| Formula | Case | Functional | Remark | Result |
|---|---|---|---|---|
| melt-quenched amorphous CaMgSi2O6 | Cu at the Mg position, ⟨…⟩ over sites | HSE06 | this method missed its lab check; a learned potential made the glass; HSE06 spreads holes too much in silica; only 1 of 6 sites gave a value | vertical trap level above the valence band edge for q = 0 → +1 -0.83 eV; vertical CTL (0 → +1) depth from the CBM 6.49 eV |
| melt-quenched amorphous AlN | Te at the Al position, ⟨…⟩ over sites | HSE06 | this method missed its lab check in oxides; a learned potential made the glass; only 3 of 6 sites gave a value | vertical trap level above the valence band edge for q = +1 → +2 -0.27 eV; vertical CTL (+1 → +2) depth from the CBM 3.72 eV |
| amorphous HfAl2O5 | interstitial H, mean over sites | HSE06 | this method missed its lab check; a learned potential made the glass; only 3 of 12 sites gave a value | vertical trap level above the valence band edge for q = 0 → +1 3.08 eV; vertical CTL (0 → +1) depth from the CBM 2.60 eV |
| melt-quenched amorphous Ge2As3Se5 | holes trapped by the film itself, ⟨…⟩ over sites | HSE06 | this method missed its lab check; a learned potential made the glass; only 3 of 6 sites gave a value | vertical trap level above the valence band edge for q = +2 → +1 0.93 eV; vertical CTL (+2 → +1) depth from the CBM 0.73 eV |
| amorphous Nb2O5 | Bi on Nb's site, mean over sites | HSE06 | this method missed its lab check; a learned potential made the glass; only 1 of 6 sites gave a value | vertical trap level above the valence band edge for q = 0 → +1 -0.09 eV; vertical CTL (0 → +1) depth from the CBM 4.43 eV; vertical trap level above the valence band edge for q = 0 → -1 3.95 eV; vertical CTL (0 → -1) depth from the CBM 0.30 eV |
| melt-quenched amorphous SiN1.333 | Pt at the Si position, ⟨…⟩ over sites | HSE06 | this method missed its lab check in oxides; a learned potential made the glass; only 3 of 6 sites gave a value | vertical trap level above the valence band edge for q = +1 → 0 1.39 eV; vertical CTL (+1 → 0) depth from the CBM 2.77 eV; vertical trap level above the valence band edge for q = -1 → 0 0.63 eV; vertical CTL (-1 → 0) depth from the CBM 3.53 eV |